First-principles data

crystal	space group	functional	result
Pd2CuAl	P4/mmm	r²SCAN	hull distance 18 meV per atom; cohesive energy per atom 4.54 eV/atom; Fermi-level density of states 0.18 per eV per atom; unenhanced Sommerfeld coefficient γ 1.72 mJ/(mol K²); crystallographic density Dx 9.28 g/cm3
Lu3GaSe2	Immm	r²SCAN	hull distance 0.0 meV per atom; cohesive energy per atom 4.97 eV/atom; Fermi-level density of states 0.18 per eV per atom; unenhanced Sommerfeld coefficient γ 2.52 mJ/(mol K²); crystallographic density Dx 9.10 g/cm3
Ta4NbIn	C2/m	r²SCAN	hull distance 63 meV per atom; cohesive energy per atom 6.76 eV/atom; Fermi-level density of states 0.69 per eV per atom; unenhanced Sommerfeld coefficient γ 9.72 mJ/(mol K²); crystallographic density Dx 13.86 g/cm3; formation enthalpy with spin-orbit coupling 0.012 eV/atom
Sc2Au2Zn3	C2/m	r²SCAN	hull distance 17 meV per atom; cohesive energy per atom 3.33 eV/atom; Fermi-level density of states 0.50 per eV per atom; unenhanced Sommerfeld coefficient γ 8.26 mJ/(mol K²); crystallographic density Dx 9.19 g/cm3; formation enthalpy with spin-orbit coupling -0.595 eV/atom